{"formula": "NaBe2F5", "sg": "P321", "xc": "r2SCAN+rVV10", "lowest optical vibration [cm⁻¹]": -11, "highest vibration at Γ, with the longitudinal shift [cm⁻¹]": 1077}